Crystal, Symmetry, System, Functional, Remark, Result
SrRhPt2Ga4, R-3m, -, DFT-r2SCAN, -, reflectance (450 nm) 43 %; reflectance (550 nm) 52 %; reflectance (633 nm) 56 %; reflectance (650 nm) 56 %
Y5Sc4In4 (101), I4/m, 8.8 Å film, MACE-MPA-0 (machine-learned potential), -, surface energy 1.09 J/m²
Ag5Se3, P-1, -, r²SCAN+rVV10, -, formation energy -0.06 eV per atom
CaAgAu4, F-43m, -, DFT-r2SCAN, -, nearest neighbours (Au–Au) 2.75 Å; nearest neighbours (Ag–Au) 3.23 Å; nearest neighbours (Ca–Au) 3.24 Å
CrVW2O8, Cmmm, -, r²SCAN+U, -, electron mass (along a) 1.1 m_e; electron mass (along b) 1.2 m_e; electron mass (along c) 2.4 m_e
BiTi8O7, Cmmm, Si as a dilute alloying solute, DFT-r2SCAN, it replaces Bi; with a chemical potential of -0.05 eV for the replaced atom, heat of solution from its element -1.03 eV
MgSnAsP, Cc, -, r²SCAN+rVV10, -, formation energy -0.40 eV per atom
monoclinic barium carbonate, -, -, DFT-r2SCAN, -, mean on site force constant (Ba) 102 N/m; mean on site force constant (C) 875 N/m; mean on site force constant (O) 366 N/m